Computed values

r2SCAN predicts that TaNb2N5 [No. 36] has a density of 7.07 g/cm3, a decomposition energy (negative if stable) of 2 meV per atom and a cohesive energy Ec of 6.73 eV/atom. SevenNet-0 (machine-learned potential) gives RhCuAl [No. 216] a softest optical mode frequency at q = 0 (negative if unstable) of 188.5 cm^-1.